[r2SCAN+rVV10] CsHgI3 (Pmma): conduction-band density of states effective mass = 0.38 m0, DOS effective mass m_d* for holes = 6.33 m0, smallest vertical gap to the next band up among states near the conduction band edge = 0.25 eV, smallest principal value of the conduction-band effective mass tensor = 0.28 m0, heaviest principal electron mass = 0.56 m0, energy separation between the CBM and the opposite-spin conduction band edge = 0.00 eV
[a calculation of effective masses (r2SCAN on HSE06's structure, without spin-orbit coupling)] BaBi₂Nb₂O₉ (I4/mmm): conduction-band density of states effective mass = 1.14 m0, DOS effective mass m_d* for holes = 4.69 m0, ⟨m_h*⟩ = 2.61 m0, smallest vertical gap to the next band up among states near the conduction band edge = 0.04 eV, smallest principal value of the conduction-band effective mass tensor = 0.31 m0, energy separation between the CBM and the opposite-spin conduction band edge = 0.00 eV